First-principles data

potassium sodium niobium oxide KNaNb2O6 (Pm)
functional: DFT-r2SCAN
hole effective mass along [001]: 1.2 mₑ
effective mass of holes in the b direction: 1.2 mₑ
effective mass of holes in the a direction: 32 mₑ

La6AgIn3 intermetallic (P2_1/m)
functional: DFT-r2SCAN
mean atoms-in-molecules (AIM) basin volume for La: 28.1 Å^3
mean atoms-in-molecules (AIM) basin volume for Ag: 33.8 Å^3
mean atoms-in-molecules (AIM) basin volume for In: 36.6 Å^3